Calculated properties

Task: estimate the HSE06 with spin–orbit coupling result for GaBa₂GeN in P2₁/m.
Answer: Seebeck coefficient along the most conductive principal axis at 300 K without doping 490 μV/K, Seebeck coefficient along the most conductive principal axis at 600 K without doping 287 μV/K, Seebeck coefficient along the most conductive principal axis at 900 K without doping 211 μV/K, undoped Seebeck coefficient along the second-best conducting direction at 300 K -391 μV/K, undoped Seebeck coefficient along the second-best conducting direction at 600 K -268 μV/K and undoped Seebeck coefficient along the second-best conducting direction at 900 K -231 μV/K

Task: estimate the r2SCAN shifted to the HSE06 gap with spin–orbit coupling result for Bi3HfNbO9 in P21.
Answer: n(589 nm, E ⊥ ab) 2.38, index of refraction along b at a wavelength of 589 nm 2.42 and refractive index at 589 nm for light polarized along a 2.44

Q: What does WC give for Al₃Zr₂ (100) in Fdd2 (11.9 Å thick film) (remark: doubtful: it includes the strain energy of another functional's geometry)?
A: The E_surf is 1.90 J/m2.

Task: estimate the r2SCAN with HSE06 band edges result for the point defect N_{O} in HfMg₂O₄ in C2/m (site multiplicity 4, Wyckoff letter i, coordinates 0.45, 0, 0.21).
Answer: emission bandwidth at 300 K for electron capture by a center of charge 0 0.77 eV